First-principles data

At the DFT (r2SCAN) level, Ca1 Ge4 Mg3 P8 in P-4 shows a unit cell volume of 365.3 Å³ and a number of atoms in the cell of 16.
According to PET-OMat-S (machine-learned potential), ScAl2BN4 in P2/m has a unit cell volume of 71.28 Å³ and a number of formula units Z of 1.
At the DFT (r2SCAN) level, Ir1 Ru2 in C2/m shows a unit cell volume (12 atoms) of 164.6 Å³ and a volume per atom of 13.72 Å³.
According to DFT (LDA), Si1 Ti1 in Fm-3m has a unit cell volume of 124.6 Å³ and a number of formula units Z of 4.
According to DFT (r2SCAN), Ir1 Mo1 Ni1 Si2 in Pnma has a unit cell volume of 263.0 Å³ and a number of atoms in the cell of 20.
At the mBEEF level, ordered Hf0.5ZrTi0.5N in Amm2 shows a unit cell volume (12 atoms) of 177.2 Å³ and a volume per atom of 14.77 Å³.
At the DFT (PBEsol) level, Al2 As6 Ga5 P1 in R3m shows a unit cell volume (hexagonal axes, Z = 3) of 940.3 Å³.
At the optB88-vdW level, Al1 O4 V1 in P6_3mc shows a unit cell volume of 260.6 Å³ and a number of atoms in the cell of 12.
According to vdW-DF2, Ge2 La1 Pt2 Zr1 in P-3m1 has a unit cell volume (Z = 1) of 133.0 Å³.
At the DFT (r2SCAN) level, LiIrAs in P4/nmm shows a unit cell volume (Z = 2) of 97.38 Å³.
According to DFT (r2SCAN), Cs1 Fe1 Mo1 O5 in Pnna has a unit cell volume (32 atoms) of 698.2 Å³ and a volume per atom of 21.82 Å³.
According to DFT (r2SCAN), Ga2 N1 V4 in I4_1/amd has a unit cell volume (Z = 4) of 355.3 Å³.